DFT results

crystal & space group & theory & λ⟨ω²⟩ (r2SCAN, with any SOC correction) [meV²] & r2SCAN logarithmically averaged phonon energy ħω_log, with the spin-orbit coupling correction if any [meV] \\
\hline
Ba5 O6 Y1 & No. 12 & r²SCAN & 194 & 18.0 \\
Al2 Sc2 Zn15 & No. 166 & r²SCAN & 92 & 14.8 \\